RbBa4Sb3O (I4/mcm, no. 140)
functional: HSE06+SOC
intrinsic carrier conc. (T = 900 K): 4.6e+16 cm^-3

SrMo2O5(SeO3)2 (P-1, no. 2)
functional: r²SCAN+rVV10
shear modulus: 26 GPa
Young's modulus E: 65 GPa

AgGaSe2(110) on top of AgInS2(110), coincidence cell 2
functional: DFT-HSE06
remark: not checked against measurements
ΔE_v (film relative to the substrate): 0.33 eV
ΔE_c (film relative to the substrate): 0.27 eV

Ta2Ru5Ge (Pbam)
functional: DFT-r2SCAN
mean atomic volume: 14.5 Å³/atom

Sc3FeSe6 (R-3)
functional: HSE03
remark: doubtful: the run may have ended in a false, metastable or unconverged electronic or spin state
largest atomic spin magnetic moment: 3.885 μB

Tc2P3 (C2/m), holes
functional: HSE06+SOC
largest ratio of power factor to scattering time at 300 K: 0.068 ×10¹⁰ W/(m K² s)
largest ratio of power factor to scattering time at 600 K: 0.30 ×10¹⁰ W/(m K² s)
largest ratio of power factor to scattering time at 900 K: 0.70 ×10¹⁰ W/(m K² s)

BaNiAs2 (Fmm2)
functional: DFT-r2SCAN
E_form: -0.79 eV per atom

NiGaF6 (R-3, no. 148)
functional: r²SCAN+U
magnetic moment per atom: 0.00 μB/atom

Hf2S3Te (Pm, no. 6)
functional: rVV10
bulk elastic modulus: 32 GPa

Cu3SiH (Pm-3m, no. 221)
functional: DFT-PBEsol
magnetic moment per atom: 0.00 μB/atom

Mg2IrPd (Fm-3m, no. 225)
functional: DFT-r2SCAN
average Bader volume per Mg atom: 5.1 Å3
average Bader volume per Ir atom: 27.9 Å3
average Bader volume per Pd atom: 22.2 Å3

amorphous Si57Al43 oxynitride with 54% N
functional: DFT-r2SCAN
remark: a learned potential made the glass
static relative permittivity ε_r: 8.08

Mg4ZnO5 (I4/m, no. 87)
functional: r²SCAN+rVV10
computed electronic band gap: 4.12 eV

InSe(0001) (P63/mmc) covered by Au(111)
functional: r²SCAN+rVV10
remark: this method failed a lab check: work of separation
interface separation energy: 0.56 J/m²

YAu6Al (C2/m, no. 12)
functional: DFT-r2SCAN
elastic stiffness constant C11: 183 GPa
elastic stiffness constant C12: 113 GPa
elastic stiffness constant C13: 96.3 GPa
elastic stiffness constant C22: 144 GPa
elastic stiffness constant C23: 113 GPa
elastic stiffness constant C33: 147 GPa

Ca2Rh4GaSn3 (P-4m2, no. 115)
functional: DFT-r2SCAN
width of the hyperbolic frequency range: 0.00 eV
mean imaginary dielectric constant ε₂ due to interband transitions at wavelengths of 800 to 2500 nm: 41

AgMnAs2O7 (C2, no. 5)
functional: GW (G0W0@r²SCAN)
quasi-particle pole strength at the valence band top: 0.67
Z factor at the conduction band edge: 0.66

CuHf6O13 (P-1, no. 2)
functional: DFT-r2SCAN
computed electronic band gap: 1.48 eV

ZnMo2O4 (P1, no. 1)
functional: DFT-HSE06
maximum magnitude of the atomic-sphere moment μ(Mo): 1.67 μB

heidornite (Na2Ca3B5O8(SO4)2(OH)2Cl), V_{Cl} center
functional: r²SCAN with HSE06 band edges
transition level ε(+/-) measured from the VBM: 5.00 eV
transition level ε(+/-) measured down from the CBM: 2.50 eV

Ti3MgC (Pm-3m, no. 221)
functional: DFT-HSE06
remark: doubtful: it includes the strain energy of another functional's geometry
E_form: -0.40 eV per atom

Ni2InAl (P4/mmm, no. 123)
functional: DFT-r2SCAN
nearest-neighbour bond length d(Ni–Al): 2.47 Å
nearest-neighbour bond length d(Ni–In): 2.73 Å

SrSc2O4 (Pnma), Mg on Sc's site, site 4c at 0.07 0.25 0.39, in the growth that favours it most
functional: r²SCAN with HSE06 band edges
E_form at the VBM (q = +1): 1.18 eV
E_form at the VBM (q = 0): 1.48 eV
E_form at the VBM (q = -1): 2.41 eV

CaNiPd2Ga4 (R-3m)
functional: DFT-r2SCAN
interband imaginary permittivity ε″ at 0.5 eV: 44
interband imaginary permittivity ε″ at 0.75 eV: 53
interband imaginary permittivity ε″ at 1 eV: 25
interband imaginary permittivity ε″ at 1.25 eV: 17
interband imaginary permittivity ε″ at 1.5 eV: 13
interband imaginary permittivity ε″ at 2 eV: 11

CsRb2CeI8 (P2/m)
functional: r²SCAN+rVV10
electronic density of states at the Fermi level N(E_F): 0.35 per eV per atom

K3Na3CuBr8 (C2/m, no. 12)
functional: r²SCAN+rVV10
distance to the convex hull: 52 meV atom⁻¹
cohesive energy: 3.02 eV per atom
density: 3.21 g cm⁻³

CaLaNi10 (Pmmm, no. 47)
functional: DFT-r2SCAN
electronic density of states at the Fermi level N(E_F): 0.73 per eV per atom

Cu2ScGaO4 (P-3m1), Sc on Cu's site
functional: r²SCAN with HSE06 band edges
remark: further charges may be stable
0–0 transition energy for hole capture starting from charge state +1: 1.87 eV
relaxation energy for hole capture in charge state +1: 0.43 eV
average vibrational quantum for hole capture by a center of charge +1: 63 meV
classical activation barrier to radiationless hole capture at a centre of charge +1: 1.21 eV
peak photon energy emitted if hole capture by the +1 charge state is radiative: 1.44 eV
free-to-bound emission linewidth at 300 K (hole capture in charge state +1): 0.42 eV

Ag2Po (P21/c, no. 14)
functional: DFT-r2SCAN
Ag 4d projected DOS at the Fermi level (states/eV per Ag atom): 0.014
Po 6p projected DOS at the Fermi level (states/eV per Po atom): 0.13

Bi4InSe7 (P-3m1, no. 164)
functional: r²SCAN+rVV10
remark: has imaginary modes; without LO-TO splitting
highest phonon wavenumber at q = 0 (without LO–TO splitting): 181 cm⁻¹

SrPd3O6 (Cmmm), (021) surface
functional: DFT-r2SCAN
specific surface energy: 0.84 J/m²

LaRhSn3 (I4mm, no. 107)
functional: PET-OMAD-S (machine-learned potential)
mean atomic volume: 24.3 Å³/atom